α-quartz SiO2 (P3221), C on Si's site next to interstitial K | DFT-HSE06 | net spin moment (charge +2): 1 μB | net spin moment (charge +1): 0 μB | net spin moment (charge 0): 1 μB
monoclinic HfO2 (P21/c), Sr on Hf's site next to Y on Hf's site | DFT-HSE06 | net spin moment (charge -3): 0 μB
bixbyite In2O3 (Ia-3), Hf on In's site next to Mg on In's site | DFT-HSE06 | net spin moment (charge +1): 1 μB | net spin moment (charge 0): 0 μB
HZO (#7), vacancy–vacancy defect pair (V_O–V_Hf), modeled as an ordered alloy | DFT-HSE06 (remark: the host may rearrange around v_Hf–v_O(+2); a lower state of v_Hf–v_O(+2) may be missing) | net spin moment (charge +2): 0 μB